{"compound": "RhPd3Bi8", "space_group": "R-3", "method": "r2SCAN+rVV10", "net moment [μB/formula unit]": 0.00}
{"compound": "V₂Fe", "space_group": "Fmmm", "method": "r2SCAN+rVV10", "remark": "doubtful; another spin order may be lower", "magnetic moment per formula unit [μB]": 0.83}
{"compound": "MgPt₇", "space_group": "Fm-3m", "method": "r2SCAN", "magnetic moment [μB/formula unit]": 0.00}
{"compound": "HfVSe₂Te₂", "space_group": "P-6m2", "method": "rVV10+SOC", "remark": "another spin order may be lower", "net magnetic moment [μB per formula unit]": 1.12}
{"compound": "Au₂AgCoIn₂", "space_group": "C2", "method": "LDA", "remark": "not the ground state", "magnetic moment [μB/formula unit]": 0.00}
{"compound": "MoZn7", "space_group": "Fm-3m", "method": "r2SCAN", "total spin moment per formula unit [μB]": 0.00}
{"compound": "RuNbO₄", "space_group": "Cmmm", "method": "LAK", "total magnetic moment [μB per formula unit]": 1.19}
{"compound": "La₃Sb₅O₁₂", "space_group": "I-43m", "method": "r2SCAN", "magnetic moment [μB per formula unit]": 0.00}